Simulation summary

Within r²SCAN+rVV10, Hg2SnGeAs4 (space group I-4) is found to have an elastic constant (C11) of 85.7 GPa, an elastic constant (C12) of 48.4 GPa, an elastic constant (C13) of 50.0 GPa, an elastic constant (C33) of 81.2 GPa, an elastic constant (C44) of 37.8 GPa and an elastic constant (C66) of 37.3 GPa. Within r²SCAN+rVV10, the calcium zirconium selenide Ca2ZrSe4 (space group Pbam) is found to have an elastic constant (C44) of 33.2 GPa, an elastic constant (C55) of 31.2 GPa and an elastic constant (C66) of 29.2 GPa. Within r²SCAN+U, Mn7(HPO4)4(PO4)2 (space group P-1) is found to have an elastic constant (C24) of 2.3 GPa, an elastic constant (C25) of -2.9 GPa, an elastic constant (C26) of -0.3 GPa, an elastic constant (C34) of -1.5 GPa, an elastic constant (C35) of -8.1 GPa and an elastic constant (C36) of -0.3 GPa. Within r²SCAN, Gd2OS2 (space group P21/c) is found to have an elastic constant (C46) of -1.3 GPa. Within r²SCAN+rVV10, C20H12FeN8Pd (space group P-1) is found to have an elastic constant (C45) of -1.1 GPa, an elastic constant (C46) of 3.1 GPa and an elastic constant (C56) of -1.6 GPa. Within r²SCAN, the Hf-V-Al compound HfV2Al4 (space group I4/mmm) is found to have an elastic constant (C11) of 238 GPa, an elastic constant (C12) of 105 GPa, an elastic constant (C13) of 47.5 GPa, an elastic constant (C33) of 257 GPa, an elastic constant (C44) of 97.7 GPa and an elastic constant (C66) of 133 GPa. Within r²SCAN, the La-Ir-Sn compound La5Ir4Sn10 (space group P4/mbm) is found to have an elastic constant (C11) of 159 GPa, an elastic constant (C12) of 60.0 GPa, an elastic constant (C13) of 62.4 GPa, an elastic constant (C33) of 156 GPa, an elastic constant (C44) of 33.6 GPa and an elastic constant (C66) of 45.7 GPa. BaLaFeO4 (space group I4mm) was studied in r²SCAN+U, where its elastic constant (C11) equals 217 GPa, its elastic constant (C12) equals 85.5 GPa, its elastic constant (C13) equals 79.4 GPa, its elastic constant (C33) equals 139 GPa, its elastic constant (C44) equals 63.5 GPa and its elastic constant (C66) equals 75.9 GPa.